Computed values

HSE06 run on half-Heusler BiPdNd (remark: 4f levels left out) finished: calculated E_g^dir = 0.76 eV